Calculated properties

Tl3TaS4 (I-43m)
functional: r2SCAN+rVV10
cell volume: 449.3 Å³
number of formula units Z: 2

B₂PN (P4̄m2)
functional: r2SCAN
volume of the unit cell: 34.83 Å³
number of atoms in the cell: 4
volume per atom: 8.707 Å³